{"compound": "Rh3YB2", "space_group": "P6/mmm, #191", "system": "substitutional nitrogen impurity at the boron site, 1 in every 12 substituted", "method": "PBEsol", "ΔE_sub [eV]": 2.22}
{"compound": "Ga4N2PAs", "space_group": "Amm2, #38", "system": "substitutional silicon impurity at the arsenic site, 1 in every 6 substituted", "method": "r2SCAN", "remark": "doubtful", "ΔE_sub [eV]": 1.59}
{"compound": "Cu3Pd13", "space_group": "Amm2, #38", "system": "substitutional lithium impurity at the palladium site (site 3 of 7), 1 in every 26 substituted", "method": "PBEsol", "ΔE_sub [eV]": -0.89}
{"compound": "ZnIr2Hf", "space_group": "Fm-3m, #225", "system": "substitutional gallium impurity at the zinc site, 1 in every 8 substituted", "method": "rev-vdW-DF2", "remark": "doubtful: it includes the strain energy of another functional's geometry", "ΔE_sub [eV]": -0.01}
{"compound": "Hf3Zr2S6Se4", "space_group": "P3m1", "system": "La substituting for Zr (next to 6 S), 1 in 6", "method": "SCAN+rVV10", "remark": "doubtful: it includes the strain energy of another functional's geometry", "ΔE_sub [eV]": 0.90}
{"compound": "VInO4-V", "system": "substitutional silver impurity at the indium site, 1 in every 4 substituted", "method": "PBEsol", "ΔE_sub [eV]": 4.91}
{"compound": "Hf8Si", "space_group": "I4/mmm", "system": "Zr substituting for Hf (next to 10 Hf and 2 Si), 1 in 24", "method": "optB86b-vdW", "remark": "doubtful: it includes the strain energy of another functional's geometry", "ΔE_sub [eV]": -0.06}
{"compound": "Co2VSi3", "space_group": "R3m, #160", "system": "substitutional iridium impurity at the cobalt site (next to 5 Si and 3 V), 1 in every 8 substituted", "method": "MACE-MPA-0 (machine-learned potential)", "ΔE_sub [eV]": 0.03}